- BaDyFe4O7 in P1: r2SCAN+U and HSE06 (remark: signs depend on the cell's orientation) piezoelectric coefficient d11 -9.3 pC/N, piezoelectric coefficient d12 0.6 pC/N, piezoelectric coefficient d13 9.0 pC/N, piezoelectric coefficient d14 -17.3 pC/N, piezoelectric coefficient d15 13.4 pC/N, piezoelectric coefficient d16 -4.7 pC/N
- SrHg₂Mg₂ intermetallic in I4/mmm: r2SCAN+rVV10 formation energy from the elements -0.40 eV/atom